First-principles data

- HfTaGaC [P-3m1]: SevenNet-0 (machine-learned potential) volume of the conventional unit cell 124.1 Å³, number of formula units Z 2, volume per atom 15.52 Å³
- Hf2Cu2Al [P4/mbm]: r2SCAN meta-GGA volume of the conventional unit cell 165.8 Å³, number of formula units Z 2, volume per atom 16.58 Å³
- Sn3Ge5 [R3m]: vdW-DF-C09 volume of the conventional unit cell (hexagonal axes) 673.9 Å³, number of formula units Z 3
- ScRh3H2 [R3m]: r2SCAN meta-GGA volume of the conventional unit cell (hexagonal axes, Z = 3) 197.5 Å³
- LaPTe3 [P21/m]: MACE-MPA-0 (machine-learned potential) (remark: doubtful: it relaxed to a cell whose proportions differ from the given one's by over 8%) volume of the conventional unit cell 298.9 Å³, number of formula units Z 2, volume per atom 29.89 Å³
- TaNb2AuC2S [R3m]: r2SCAN meta-GGA volume of the conventional unit cell (hexagonal axes) 297.4 Å³, number of atoms in the cell 21, volume per atom 14.16 Å³
- HZO [Pmmn]: SevenNet-l3i5 (machine-learned potential) volume of the conventional unit cell (12 atoms) 138.1 Å³
- CaPtPdIn [F-43m]: GGA-PBEsol volume of the conventional unit cell (16 atoms) 295.3 Å³, volume per atom 18.46 Å³